First-principles data

When monoclinic Al2 Ga1 N3 [Cm] is calculated with DFT-r2SCAN, the mean Bader charge (Ga) is 1.65 e, the mean Bader charge (Al) is 2.48 e and the mean Bader charge (N) is -2.21 e.
When CuAu-ordered GaAs0.5P0.5 [P-4m2] is calculated with DFT-r2SCAN (remark: signs depend on the cell's orientation), the piezoelectric stress coefficient (e15) is -0.20 C/m² and the piezoelectric stress coefficient (e31) is -0.19 C/m².
When orthorhombic Ag1 Au5 La6 [Immm] is calculated with DFT-r2SCAN, the states at Fermi level with spin-orbit coupling is 0.75 per eV per atom.
When Ca3Ga3Si2 [Cmcm] is calculated with DFT-r2SCAN, the mean energy of a set of vacancies is 1.03 eV.